DFT results

r2SCAN meta-GGA predicts that Mg2PtCu (space group Pmmm) has a lightness in the CIE L*a*b* color space of 89, a CIELAB a* of -1, a b* coordinate in CIELAB colour space of 6 and a CIELAB chroma C* of 6.

r2SCAN meta-GGA predicts that MgCoB4 (space group Pbam) has a lightness in the CIE L*a*b* color space of 71, a CIELAB a* of 1, a b* coordinate in CIELAB colour space of 2 and a CIELAB chroma C* of 2.

r2SCAN meta-GGA predicts that Ba2PdPt3In4 (space group P-4m2) has a lightness in the CIE L*a*b* color space of 82, a CIELAB a* of -2, a b* coordinate in CIELAB colour space of 16 and a CIELAB chroma C* of 16.

r2SCAN meta-GGA predicts that SrPd6Sb4 (space group P-6m2) has a lightness in the CIE L*a*b* color space of 75, a CIELAB a* of 4, a b* coordinate in CIELAB colour space of 12 and a CIELAB chroma C* of 12.

r2SCAN meta-GGA predicts that MgZn5 (space group Cmmm) has a lightness in the CIE L*a*b* color space of 94, a CIELAB a* of 3, a b* coordinate in CIELAB colour space of 4 and a CIELAB chroma C* of 5.

r2SCAN meta-GGA gives Ca4Sn5Ge2 (space group P2/m) a lightness in the CIE L*a*b* color space of 76, a CIELAB a* of 4, a b* coordinate in CIELAB colour space of -2 and a CIELAB chroma C* of 5.

r2SCAN meta-GGA predicts that CuAg2Au (space group P4/nmm) has a lightness in the CIE L*a*b* color space of 90, a CIELAB a* of 4, a b* coordinate in CIELAB colour space of 17 and a CIELAB chroma C* of 18.

r2SCAN meta-GGA gives MgAuGa (space group P-62m) a lightness in the CIE L*a*b* color space of 84, a CIELAB a* of 2, a b* coordinate in CIELAB colour space of 1 and a CIELAB chroma C* of 3.

r2SCAN meta-GGA gives eta-Cu2In a lightness in the CIE L*a*b* color space of 87, a CIELAB a* of -2, a b* coordinate in CIELAB colour space of 0.00 and a CIELAB chroma C* of 2.

r2SCAN meta-GGA gives Rh2Si (space group Fm-3m) a lightness in the CIE L*a*b* color space of 80, a CIELAB a* of 7, a b* coordinate in CIELAB colour space of 0.00 and a CIELAB chroma C* of 7.

r2SCAN meta-GGA predicts that Sr3ScZn4 (space group P4/mmm) has a lightness in the CIE L*a*b* color space of 77, a CIELAB a* of 1, a b* coordinate in CIELAB colour space of -1 and a CIELAB chroma C* of 2.

r2SCAN meta-GGA predicts that Y2NiRu3 (space group R-3m) has a lightness in the CIE L*a*b* color space of 86, a CIELAB a* of -1, a b* coordinate in CIELAB colour space of 6 and a CIELAB chroma C* of 6.